DFT results

[PET-OMAD-S (machine-learned potential)] gallium aluminum antimonide (Ga3AlSb4) (space group P3m1, trigonal): unit-cell volume = 229.3 Å³, number of formula units Z = 1